Simulation summary

crystal	space group	theory	remark	result
In$_3$RhZr$_3$Ge$_2$	P$\bar{6}$2m, hexagonal	GGA-PBEsol	doubtful: the cell is unstable against strain in DFT	elastic constant C11 125.4 GPa; elastic constant C12 146.7 GPa; elastic constant C13 103.5 GPa; elastic constant C33 168.3 GPa; elastic constant C44 52.36 GPa
Si5C3Ge2	I-4m2	PET-OMAD-S (machine-learned potential)	-	elastic constant C11 201.8 GPa; elastic constant C12 77.45 GPa; elastic constant C13 126.5 GPa; elastic constant C33 203.4 GPa; elastic constant C44 -72.94 GPa
OsPbF$_6$	R$\bar{3}$, rhombohedral	SevenNet-l3i5 (machine-learned potential)	-	elastic constant C11 34.17 GPa; elastic constant C12 31.03 GPa; elastic constant C13 19.40 GPa; elastic constant C33 83.69 GPa; elastic constant C44 -3.19 GPa
tetragonal sodium borohydride	P4$_2$/nmc, tetragonal	r2SCAN meta-GGA	in the model cell's axes, which needn't be the real crystal's	elastic constant C11 46.9 GPa; elastic constant C12 8.1 GPa; elastic constant C33 50.6 GPa; elastic constant C44 10.1 GPa; elastic constant C66 9.5 GPa
AlCd$_8$	I4/mmm, tetragonal	PET-OMat-S (machine-learned potential)	-	elastic constant C11 40.05 GPa; elastic constant C12 51.72 GPa; elastic constant C13 34.62 GPa; elastic constant C33 54.28 GPa; elastic constant C44 -4.43 GPa
Ti2CrRuN4	P3m1	SevenNet-0 (machine-learned potential)	-	elastic constant C11 265.2 GPa; elastic constant C12 274.5 GPa; elastic constant C13 118.6 GPa; elastic constant C33 461.3 GPa; elastic constant C44 -549.9 GPa
Ag$_3$Pt$_2$La	P6/mmm, hexagonal	SevenNet-l3i5 (machine-learned potential)	-	elastic constant C11 103.3 GPa; elastic constant C12 140.0 GPa; elastic constant C13 74.45 GPa; elastic constant C33 188.2 GPa; elastic constant C44 36.51 GPa
NbIr2	I4/mmm	BLYP	doubtful: the cell is unstable against strain in DFT	elastic constant C11 213.5 GPa; elastic constant C12 307.5 GPa; elastic constant C13 188.4 GPa; elastic constant C33 306.1 GPa; elastic constant C44 68.79 GPa
Al$_2$In$_3$BP$_6$	P3m1, trigonal	GFN1-xTB (tight binding)	-	elastic constant C11 64.77 GPa; elastic constant C12 95.55 GPa; elastic constant C13 51.68 GPa; elastic constant C33 142.5 GPa; elastic constant C44 23.45 GPa